- ZnAu2Nb5 in #123: r2SCAN (remark: the magnetic order is undecided) total spin moment per formula unit 0.44 μB
- FeCo3Ni8 in P-31m: r2SCAN net magnetic moment 13.94 μB/formula unit
- antimony thiophosphate in #2: r2SCAN+rVV10 net magnetic moment 0.00 μB per formula unit
- Al8Ga7Ag16BSe32 in #82: HSEsol magnetic moment 0.00 μB/formula unit
- Ir5Os4 in #139: r2SCAN magnetic moment 0.00 μB per formula unit
- ScZrZnAl in P4mm: r2SCAN magnetic moment per formula unit 0.1 μB
- SnZnTi6 in #200: r2SCAN magnetic moment 0.00 μB/formula unit
- Hf2MgO5 in #63: r2SCAN total spin moment 0.00 μB per formula unit
- EuThIr4 in F-43m: r2SCAN (remark: the magnetic order is undecided) magnetic moment 6.83 μB per formula unit
- CuNb2Si2 in #127: r2SCAN net moment 0.00 μB/formula unit
- Mn2ClI5 in #38: rev-vdW-DF2 (remark: another spin order may be lower) total magnetic moment 7.98 μB/formula unit
- MnMoV4 in #123: r2SCAN+rVV10 magnetic moment 0.00 μB/formula unit
- Sn3MgSbTe3 in #221: r2SCAN net magnetisation per formula unit 0.00 μ_B
- La3Cu3Zn in Cmcm: r2SCAN total spin moment per formula unit 0.00 μB
- Cr2MnSe4 in #227: HSE06 net magnetisation per formula unit 11.00 μ_B
- CsSbAsF7 in #2: r2SCAN net moment 0.00 μB/formula unit